Simulation summary

| Compound | Symmetry | Case | Functional | Result |
|---|---|---|---|---|
| K2PdSiTe4 | I4/mcm, no. 140 | - | the study of doping limits (r²SCAN+rVV10, against HSE06's band edges) | E_F − E_V at the p-type doping limit -0.33 eV; n-type Fermi-level limit below E_C 0.33 eV |
| wolframite-type GaTaO4 | - | substitutional Mg impurity at the Ga site, growth conditions giving the lowest defect formation energy | r²SCAN with HSE06 band edges | E_f(q = +1, E_F = E_VBM) 1.20 eV; E_f(q = 0, E_F = E_VBM) 1.81 eV; E_f(q = -1, E_F = E_VBM) 2.73 eV |
| Cd2SnCl8 | I-42m, no. 121 | - | r²SCAN+rVV10 | minimum Sn–Cl interatomic distance 2.30 Å; minimum Cd–Cl interatomic distance 2.46 Å |
| Ba2Fe3PdGe4 | P42/mcm, no. 132 | - | r2SCAN | highest magnetic moment on any atom 2.77 μ_B; saturation magnetisation μ_0M_s 0.00 T; magnitude of the spin polarisation P at the Fermi energy 0.00 %; energy of the lowest non-ferromagnetic order relative to the ferromagnetic state -89 meV per magnetic atom |